Computed values

| formula | space group | functional | result |
|---|---|---|---|
| Hg₂SeTe | #160 | MACE-MPA-0+D3(BJ) (machine-learned potential) | unit-cell volume (hexagonal axes, 12 atoms) 391.1 Å³; volume per atom 32.59 Å³ |
| Na₂NpCl₅ | #63 | r²SCAN+U | volume of the unit cell 1012 Å³; number of atoms in the cell 32; volume per atom 31.64 Å³ |
| Co2Sn2Si | P-3m1 | LDA | unit cell volume (5 atoms) 82.87 Å³ |
| NiIr₂ | #164 | r2SCAN | volume of the conventional unit cell 39.57 Å³; number of atoms in the cell 3 |
| Ga₅Al₃TeSe₇ | #156 | PET-OMAD-S+D3(BJ) (machine-learned potential) | unit cell volume (16 atoms) 378.4 Å³; volume per atom 23.65 Å³ |
| Hf₂Co₃Ge | #194 | SevenNet-0 (machine-learned potential) | volume of the conventional unit cell (Z = 2) 169.6 Å³; volume per atom 14.14 Å³ |
| CsPbI3 | Cmcm | PBEsol | cell volume V (Z = 4) 887.0 Å³ |
| ZrO(C₂O₄) | #15 | r²SCAN+rVV10 | conventional cell volume (Z = 8) 892.8 Å³; volume per atom 13.95 Å³ |
| PtNiCu₃ | #44 | r2SCAN | unit cell volume (10 atoms) 121.1 Å³ |
| CsKPdGe₂ | #187 | r2SCAN | cell volume V 212.2 Å³; number of formula units Z 1 |
| Sn3S2Se4 | P3m1 | PBE+D3(BJ) | conventional cell volume 220.8 Å³; number of formula units Z 1 |
| TaW₅Au₂ | #115 | EAM (force field) | cell volume (Z = 1) 138.3 Å³; volume per atom 17.29 Å³ |
| CsK₂Fe₈Te₈ | #8 | r2SCAN | cell volume V (38 atoms) 1078 Å³ |
| Y₂InThN₂ | #194 | PBEsol | unit cell volume 233.5 Å³; number of formula units Z 2 |
| Ni₂Ge₃O₈ | #12 | revPBE0 | cell volume 269.7 Å³; number of formula units Z 2 |
| C21H13N3O2 | P-1 | r²SCAN+rVV10 | cell volume (Z = 2) 736.3 Å³ |
| Mg₄HfZr₃Rh₄Ga₄ | #215 | PBEsol | volume of the conventional unit cell (16 atoms) 266.0 Å³; volume per atom 16.63 Å³ |
| Ti3TeSe | Cmcm | r²SCAN+D3(BJ) | cell volume V 406.8 Å³; number of atoms in the cell 20 |
| Li₆Ba | #123 | r2SCAN | unit cell volume 195.4 Å³; number of formula units Z 1 |
| Al₂NP | #156 | PBE+D4 | cell volume (8 atoms) 108.1 Å³; volume per atom 13.52 Å³ |
| Ge₅SSe₂Te₂ | #8 | r2SCAN | cell volume V 501.6 Å³; number of formula units Z 2 |
| Zn₃Zr₂TiN₆ | #157 | r2SCAN | cell volume 141.1 Å³; number of formula units Z 1 |
| Li₂TaVO₆ | #83 | BLYP+U | cell volume V 110.4 Å³; number of atoms in the cell 10 |
| Zn₂HfSiO₆ | #146 | vdW-DF | unit cell volume (hexagonal axes) 324.8 Å³; number of formula units Z 3; volume per atom 10.83 Å³ |